Formula, Space group, Functional, Result
hexagonal La5Ge3, No. 193, SCAN, total spin moment per formula unit 2.90 μB
monoclinic double perovskite Sr2CrSbO6, No. 12, r2SCAN+U, magnetic moment 0.00 μB per formula unit